DFT results

[r2SCAN] Sr2AuF6 (No. 64): hole mass (along c) = 46 m_e, hole mass (along b) = 50 m_e
[r2SCAN] NaYCd2O4 (No. 139): hole mass (in the ab plane) = 1.8 m_e, hole mass (along c) = 0.64 m_e
[r2SCAN] Sn2Nb2O7 (No. 12): hole mass (at 9° from the normal to the ab plane) = 0.50 m_e, hole mass (along b) = 0.62 m_e, hole mass (at 9° from a) = 6.1 m_e
[r²SCAN+rVV10] C12H12O4 (C2/m): hole mass (at 22° from [101]) = 6.1 m_e, hole mass (at 21° from [10−1]) = 8.5 m_e, hole mass (along b) = 34 m_e
[r²SCAN+rVV10] CsNaCdS2 (I-4m2): hole mass (in the ab plane) = 3.6 m_e, hole mass (along c) = 0.66 m_e
[r2SCAN] HfO2 (Pmn21): hole mass (along c) = 1.9 m_e, hole mass (along a) = 2.6 m_e, hole mass (along b) = 13 m_e
[r²SCAN+rVV10] C18H15NO3 (P-1): hole mass (at 11° from a) = 2.6 m_e, hole mass (at 14° from c) = 6.7 m_e, hole mass (at 10° from the normal to the ac plane) = 23 m_e
[r2SCAN] NbO2F (No. 38): hole mass (along b) = 0.90 m_e, hole mass (along a) = 5.1 m_e
[r2SCAN] UO2(H3PO2)(H2PO2)2 (No. 19): hole mass (along b) = 2.8 m_e, hole mass (along a) = 11 m_e, hole mass (along c) = 18 m_e
[r²SCAN+rVV10] Ga2GeSe6 (No. 15): hole mass (at 7° from the normal to the bc plane) = 1.5 m_e, hole mass (along b) = 1.6 m_e, hole mass (at 7° from c) = 7.5 m_e
[r²SCAN+rVV10] GdBiOSe2 (No. 129): hole mass (in the ab plane) = 0.12 m_e
[r²SCAN+rVV10] Cs2CaMgSb2 (No. 115): hole mass (in the ab plane) = 1.2 m_e, hole mass (along c) = 4.6 m_e
[r²SCAN+U] RbMn3AlO8 (Cm): hole mass (along b) = 8.7 m_e, hole mass (at 4° from the normal to the ab plane) = 20 m_e, hole mass (at 4° from a) = 30 m_e